crystal; symmetry; theory; result
rhombohedral TaLuS2; R-3m; PBE; "unit cell volume (hexagonal axes) 210.5 Å³; number of formula units Z 3"
orthorhombic MoW3O12; Pmm2; PET-OMAD-S (machine-learned potential); "unit cell volume 222.7 Å³; number of formula units Z 1; volume per atom 13.92 Å³"
monoclinic P2O3; P2_1; r²SCAN+rVV10; unit cell volume (Z = 4) 279.6 Å³
tetragonal Nb2La2BaO9; I4/mmm; PBEsol; "unit cell volume 390.1 Å³; number of atoms in the cell 28; volume per atom 13.93 Å³"
cubic Ti2LaBaO6; Fm-3m; PET-OMat-S (machine-learned potential); unit cell volume (40 atoms) 510.5 Å³
rhombohedral SrBaI4; R-3m; r2SCAN; "unit cell volume (hexagonal axes) 821.6 Å³; number of atoms in the cell 18; volume per atom 45.65 Å³"
Zr3Te2; I4/mmm; optB86b-vdW; unit cell volume (10 atoms) 250.5 Å³
W2Si; P-3m1; SevenNet-0 (machine-learned potential); unit cell volume (3 atoms) 45.86 Å³
monoclinic Ga2NbTa; Pm; LDA; "unit cell volume (4 atoms) 63.08 Å³; volume per atom 15.77 Å³"
cubic USi3; Pm-3m; revTPSS; "unit cell volume 62.84 Å³; number of atoms in the cell 4; volume per atom 15.71 Å³"
orthorhombic Pt3Sc2Sr; Pnma; r2SCAN; "unit cell volume 497.3 Å³; number of atoms in the cell 24"
wurtzite GaAs; P6_3mc; SevenNet-l3i5 (machine-learned potential); "unit cell volume 95.16 Å³; number of formula units Z 2; volume per atom 23.79 Å³"